According to r2SCAN, CoTi₃Hf₃Te₂ [P6̄2m, hexagonal] has a width of the hyperbolic frequency range of 0.07 eV and a ⟨ε_2^inter⟩ (800–2500 nm) of 37.

At the r2SCAN+U level, MnIn2O4 [Fd-3m] (at 300 K) shows a frequency below which phonons contribute 50% of κ_L of 50 cm^-1 and a frequency below which phonons contribute 90% of κ_L of 122 cm^-1.

At the r2SCAN+rVV10 level, Bi₄ScPaCa₂ [P2/m, monoclinic] shows a volume per atom of 31.4 Å^3/atom.

According to r2SCAN+rVV10, a (001) slab of MoMgTeO₆ [P2₁2₁2, orthorhombic] has a valence band maximum below the vacuum level of 8.19 eV.

According to PBEsol, Ag₂Pd₄La [I4/mmm, tetragonal] has a DOS within ~0.2 eV of E_F of 0.407 states/eV per atom, a G_VRH of 37.24 GPa, a Hill Young's modulus E_H of 102.2 GPa, an elastic constant C11 of 174.2 GPa, an elastic constant C12 of 130.4 GPa and an elastic constant C13 of 99.10 GPa.

At the r2SCAN level, Cd4Zn2Se3STe2 [C2] shows a volume per atom of 28.1 Å^3/atom.

According to r2SCAN+rVV10, TlPSe₂S [Immm, orthorhombic] has a number of electrons in occupied 3p states per S atom of 4.3 and an occupied S 3p band center relative to the valence band maximum of -3.74 eV.

At the r2SCAN+U level, LaFeO₄ [P1̄, triclinic] shows a site-averaged Fe spin moment (incl. induced contributions) of 3 Bohr magnetons.